DFT results

Zn₃TeS₂ in Cmc2₁
functional: r²SCAN+rVV10
net magnetic moment μ: 0.00 μB per atom

BaCu3Si in Pmma
functional: DFT (r2SCAN)
net magnetic moment μ: 0.00 μB per atom

Li₂MnCl₄ in I-42m, (001) in-plane biaxial strain of +2.4%
functional: PBEsol+SOC
net magnetic moment μ: 0.71 μB per atom

thortveitite-type Cd₂As₂O₇
functional: DFT (r2SCAN)
net magnetic moment μ: 0.00 μB per atom

ordered TiBr₁.₅Cl₁.₅ in Pm
functional: r²SCAN+U+rVV10
net magnetic moment μ: 0.00 μB per atom

Sc3Bi2Se in Fddd
functional: DFT (r2SCAN)
net magnetic moment μ: 0.00 μB per atom

Tl₂TiF₆ in P-3m1
functional: DFT (r2SCAN)
net magnetic moment μ: 0.00 μB per atom

Mn3Mo in Immm, -2.4% biaxial strain in the (001) plane
functional: DFT (r2SCAN)
remark: doubtful
net magnetic moment μ: 2.02 μB per atom